DFT results

With r2SCAN+rVV10 with HSE06 band edges, we obtain for I4/mmm Ba2ZrS4(001) with a Pm-3m TlBr(100) overlayer a valence offset (film less substrate) of -0.141 eV and a conduction offset (film less substrate) of 0.347 eV.

With r2SCAN meta-GGA, we obtain for the (100) surface of Rb3AuPb4 in Pmmn (ending in Pb over Rb3AuPb2) a surface energy of 0.25 J/m2.

With r2SCAN meta-GGA, we obtain for the KAlSb4 (101) surface in Pnma (remark: perhaps lowered by a distortion) a surface energy of 0.45 J/m2.

Calculations on NaLiMgTe2 in P3m1 with HSE06 hybrid DFT yield a theoretical least direct gap of 2.79 eV.

With r2SCAN+rVV10, we obtain for orthorhombic KAlO2 (-0.8% equibiaxial strain in (001)) an energy relative to the unstrained cell of 0.605 meV/atom and a mean in-plane stress, positive in tension of -0.867 GPa.

Calculations on Zr2CoRu in P4/mmm with r2SCAN meta-GGA yield a states at the Fermi level of 0.49 per eV per atom.

With r2SCAN+rVV10, we obtain for K2NaAlAs2 in Ibam an elastic constant (C11) of 46.2 GPa, an elastic constant (C12) of 16.9 GPa, an elastic constant (C13) of 10.3 GPa, an elastic constant (C22) of 46.2 GPa, an elastic constant (C23) of 17.7 GPa and an elastic constant (C33) of 62.4 GPa.

With r2SCAN+rVV10, we obtain for Al29.9Si8.4O61.7 glass (remark: a learned potential made the glass; this method failed its lab check; its conductivities tend to be low) a Allen-Feldman thermal conductivity (600 K) of 1.68 W/(m K).

With r2SCAN meta-GGA, we obtain for Cs4NaU3O12 in Im-3m a field gradient Vzz (Cs) of 3.92 ×10²¹ V/m², a field gradient's asymmetry (Cs) of 0.00, a quadrupole coupling size (Cs) of 0.325 MHz, a highest NQR line (Cs) of 0.070 MHz and a field gradient Vzz (Na) of 0.00 ×10²¹ V/m².

With r2SCAN+rVV10, we obtain for XeF3 in P2_1/c an elastic constant (C11) of 25.2 GPa, an elastic constant (C12) of 12.5 GPa, an elastic constant (C13) of 11.5 GPa, an elastic constant (C22) of 28.5 GPa, an elastic constant (C23) of 11.8 GPa and an elastic constant (C33) of 28.6 GPa.

With r2SCAN meta-GGA, we obtain for MnRh4Ge2 in R-3m an electrons per atom (filled shells, Ge 4p) of 2.7 and a band centre from the Fermi level (filled shells, Ge 4p) of -4.34 eV.

With r2SCAN+rVV10, we obtain for the (010) surface of BaCaSiS4 in P21/m (ending in half a plane of S over BaCaSiS2) a tensile surface stress averaged over directions of 0.1 N/m.

Calculations on Pm-3m YB6(110) on P4mm PbTiO3(100) with r2SCAN+rVV10 yield a shortest distance across of 1.44 Å and an interface dipole of 1.94 eV.

Calculations on Pmn21 Ag3PSe4(010) on I4122 CdAs2(100) with r2SCAN+rVV10 yield a work of separation of 0.43 J/m², a shortest distance across of 2.49 Å and an interface dipole of -0.31 eV.

Calculations on the (100) surface of VWAsP in Pmn21 (9.8 Å film) with PBEsol+DMFT yield a largest lasting moment of a d shell in the paramagnet of 0.625 μB, a largest instantaneous moment of a d shell of 1.997 μB and a mass enhancement of the quasiparticles of 1.279.

With r2SCAN+SOC, we obtain for K3BeH5 in I4/mcm a valence spin splitting of 0.00 meV, a valence spin splitting coefficient α of 0.00 eV Å, a conduction spin splitting of 0.00 meV and a conduction spin splitting coefficient α of 0.00 eV Å.

Calculations on Pa(SeO3)2F in C2/c with r2SCAN meta-GGA yield a volume of 16.4 Å³/atom.

Calculations on YPtP in P-6m2 with PBEsol+SOC yield an electron phonon coupling lambda of 0.47, a three lowest branches share of lambda of 46 %, a superconducting temperature of 0.67 K, a superconducting temperature anisotropic of 0.83 K, a superconducting temperature by McMillan's formula of 0.80 K and a superconducting temperature by Allen and Dynes formula of 0.81 K.

With r2SCAN+rVV10, we obtain for La4Bi2N2S in C2/m a nearest neighbours (La–N) of 2.26 Å, a nearest neighbours (La–S) of 2.91 Å and a nearest neighbours (Bi–Bi) of 3.20 Å.

Calculations on TiSnO4 in Pc with HSE06, on the structure from r2SCAN yield an electronic permittivity in HSE06 of 4.70.

Calculations on HgAsP in C2 with r2SCAN+rVV10 (remark: metallic, and in good metals electrons carry most of the heat) yield a bulk over shear modulus of 2.46, a longitudinal sound speed of 2.63 km/s, a transverse sound speed of 1.35 km/s, a mean sound speed of 1.51 km/s, a Debye temperature of 160 K and a minimum lattice thermal conductivity of 0.37 W/(m K).

Calculations on a F-43m InSb(110)/P31c Ge3N4(10-10) junction with r2SCAN+rVV10 yield a work of separation of 1.39 J/m², a shortest distance across of 2.07 Å and an interface dipole of -0.48 eV.

With SevenNet-0 (machine-learned potential), we obtain for Hf4ZnInN2 in P-6m2 a formation energy of -1.04 eV/atom.

Calculations on AuCuAl2Te4 in I-42m with HSE06 hybrid DFT yield a volume of 28.8 Å³/atom.